Simulation summary

formula	space group	functional	mean Sr Bader volume [Å³]	mean Rh Bader volume [Å³]	mean Si Bader volume [Å³]
tetragonal SrRh₄Si₃ (strontium rhodium silicide)	P4/mmm	DFT (r2SCAN)	17.1	18.9	13.4